Simulation summary

At the HSE06 + SOC level, Al0.1875Ga0.8125As0.6875P0.3125/In0.0625Al0.0625Ga0.875As (substrate: Al0.6875Ga0.3125As(001)) shows a conduction band offset (second layer relative to the first layer) of -0.327 eV, a valence band offset (first layer relative to the second layer) of -0.169 eV, a calculated E_g(first layer) of 1.75 eV and a calculated E_g(second layer) of 1.25 eV.